Crystal  Space group  System  Functional  Result
GaAgTeSe  Cc, no. 9  -  r2SCAN+rVV10  mean phonon frequency ⟨ω⟩ for Ag atoms 77 cm-1; mean phonon frequency ⟨ω⟩ for Ga atoms 167 cm-1; mean phonon frequency ⟨ω⟩ for Te atoms 114 cm-1; mean phonon frequency ⟨ω⟩ for Se atoms 152 cm-1
C13H11CuN3O5S  P1  -  r2SCAN+rVV10  bulk-to-shear modulus ratio 2.42; P-wave velocity V<sub>P</sub> 3.31 km s⁻¹; transverse speed of sound 1.71 km s⁻¹; average sound velocity 1.91 km s⁻¹; characteristic Debye temperature Θ 261 K; amorphous limit of the lattice thermal conductivity 0.79 W m⁻¹ K⁻¹
t-Se  -  +1.5% uniaxial strain along [1-100]  HSE06+D3  lowest optical phonon frequency at Γ (imaginary shown as negative) 85.03 cm-1
YV0.5As0.5O4  I41/amd  random alloy  HSE  calculated band gap in the presence of spin-orbit coupling 4.99 eV; calculated bowing parameter b of the energy gap 1.24 eV